Computed values

According to r2SCAN, La6Ag5Al (space group No. 65) has a C11 of 76.6 GPa, a C12 of 32.2 GPa, a C13 of 47.7 GPa, a C22 of 80.4 GPa, a C23 of 46.2 GPa and a C33 of 71.1 GPa.

According to r2SCAN+U, Mg7NiSi4O16 (space group No. 2) has a C45 of -0.2 GPa, a C46 of 0.1 GPa and a C56 of -0.4 GPa.

At the r2SCAN level, ScNiSi2 (space group No. 63) shows a C11 of 193 GPa, a C12 of 99.4 GPa, a C13 of 79.2 GPa, a C22 of 226 GPa, a C23 of 141 GPa and a C33 of 238 GPa.

At the r2SCAN+rVV10 level, AgC2S2O6F6 (space group No. 2) shows a C24 of 1.9 GPa, a C25 of -0.5 GPa, a C26 of 0.1 GPa, a C34 of -1.7 GPa, a C35 of 2.2 GPa and a C36 of 0.1 GPa.

At the r2SCAN+U level, Co2F5 (space group No. 9) shows a C46 of 1.5 GPa.

According to r2SCAN, YZnAl3 (space group No. 107) has a C11 of 131 GPa, a C12 of 56.4 GPa, a C13 of 58.7 GPa, a C33 of 149 GPa, a C44 of 51.5 GPa and a C66 of 59.0 GPa.

At the r2SCAN level, Y5GaSi2 (space group No. 140) shows a C11 of 130 GPa, a C12 of 14.9 GPa, a C13 of 46.2 GPa, a C33 of 97.8 GPa, a C44 of 48.8 GPa and a C66 of 36.2 GPa.

According to r2SCAN+rVV10, In2Se (space group Cmcm) has a C11 of 76.3 GPa, a C12 of 50.6 GPa, a C13 of 6.6 GPa, a C22 of 81.3 GPa, a C23 of 9.2 GPa and a C33 of 91.1 GPa.